DFT results

Al₄IrLa₂Pd₃ [P4̄m2] by DFT-r2SCAN => plasma frequency 3.96 eV, Fermi velocity vF (rms) 4.07 ×10⁵ m/s, ρ0 × λ 13.9 ×10⁻¹⁶ Ω m², lowest free-carrier plasma energy 2.61 eV, largest principal plasma frequency 4.48 eV, ρλ product along the best axis 10.7 ×10⁻¹⁶ Ω m²